DFT results

Crystal	Symmetry	Theory	Result
Ni$_{4}$ZnSn	#12	r²SCAN	states at Fermi level with spin-orbit coupling 0.62 per eV per atom
ZrPtAl	#190	r²SCAN	states at Fermi level with spin-orbit coupling 0.47 per eV per atom; cohesive energy with spin-orbit coupling 5.92 eV/atom
Fe2IrZn	P4/mmm	r²SCAN	states at Fermi level with spin-orbit coupling 0.46 per eV per atom; cohesive energy with spin-orbit coupling 4.41 eV/atom
Hf4CP2N	P-3m1	r²SCAN	states at Fermi level with spin-orbit coupling 0.33 per eV per atom; cohesive energy with spin-orbit coupling 6.81 eV/atom
La$_{2}$IrZn	#38	r²SCAN	states at Fermi level with spin-orbit coupling 0.75 per eV per atom; cohesive energy with spin-orbit coupling 4.45 eV/atom
Pd$_{2}$AgAu$_{8}$	#12	r²SCAN	states at Fermi level with spin-orbit coupling 0.30 per eV per atom
YSc$_{5}$Pt$_{6}$	#65	r²SCAN	states at Fermi level with spin-orbit coupling 0.55 per eV per atom; cohesive energy with spin-orbit coupling 5.84 eV/atom
As$_{8}$Te$_{9}$	#166	r2SCAN+rVV10	states at Fermi level with spin-orbit coupling 0.03 per eV per atom
BaCa$_{2}$Au	#71	r²SCAN	states at Fermi level with spin-orbit coupling 0.89 per eV per atom
UCoGe	#62	r²SCAN	states at Fermi level with spin-orbit coupling 0.53 per eV per atom
LaSnS$_{3}$	#62	r²SCAN	states at Fermi level with spin-orbit coupling 0.30 per eV per atom
PdAu$_{2}$Te$_{4}$	#74	r2SCAN+rVV10	states at Fermi level with spin-orbit coupling 0.53 per eV per atom